DFT results

With DFT-PBEsol, we obtain for As₆Mg₅Sc₃Zn in #146 a unit-cell volume (hexagonal axes) of 911.5 Å³ and a number of atoms in the cell of 45.